First-principles data

| formula | space group | functional | result |
|---|---|---|---|
| La4MnFe3Si4 | I-42m | PET-OMat-S (machine-learned potential) | volume of the conventional unit cell (Z = 2) 490.8 Å³; volume per atom 20.45 Å³ |
| ordered Mg$_{0.5}$Hg$_{0.5}$Se | Pmn2$_1$ | r²SCAN | volume of the conventional unit cell 222.7 Å³; number of atoms in the cell 8 |
| ordered Sn$_{0.5}$Si$_{0.5}$C | R3m | PET-OMat-S (machine-learned potential) | volume of the conventional unit cell (hexagonal axes, 12 atoms) 160.4 Å³ |
| Th$_2$BiTe$_3$ | P$\bar{4}$m2 | r2SCAN+rVV10 | unit-cell volume (6 atoms) 186.0 Å³ |
| ordered Sn$_{0.5}$Si$_{0.5}$S$_{0.25}$Se$_{1.75}$ | P1 | PET-MAD-S 1.6 (machine-learned potential) | unit cell volume (12 atoms) 342.6 Å³ |
| Al$_2$Ba$_2$Br | P6$_3$/mmc | r2SCAN+rVV10 | conventional cell volume 338.6 Å³; number of atoms in the cell 10 |
| Sr$_6$P$_3$O$_2$ | I4/mmm | r2SCAN+rVV10 | conventional cell volume (Z = 2) 565.6 Å³; volume per atom 25.71 Å³ |
| M'-lutetium tantalate | P2/c | r²SCAN | unit cell volume (12 atoms) 142.7 Å³ |
| NbGa | Cmcm | PET-OMAD-S (machine-learned potential) | unit cell volume (Z = 4) 129.7 Å³ |
| ZrHf$_{12}$N$_7$ | R$\bar{3}$ | r²SCAN | volume of the conventional unit cell (hexagonal axes, Z = 3) 907.8 Å³ |
| LaKTe$_2$ | R$\bar{3}$m | HSE06+D3 | unit cell volume (hexagonal axes, Z = 3) 437.2 Å³; volume per atom 36.43 Å³ |
| TiZrC | C2/m | HSE | unit-cell volume 180.8 Å³; number of atoms in the cell 12 |